Compound; Space group; Theory; Result
Zr2TiCu3; P4/mmm, No. 123; r2SCAN+rVV10; "cell volume V 97.05 Å³; number of formula units Z 1"
Cu4WSe5; P-1, No. 2; r2SCAN+rVV10; "cell volume 1717 Å³; number of formula units Z 8"